DFT results

DFT-r2SCAN predicts that the CaPtSn2(101) surface in No. 71 has a work function of 3.49 eV.
DFT-PBEsol gives the (10-10) surface of Ba2NF in R-3m (5.7 Å film) a work function of 2.04 eV.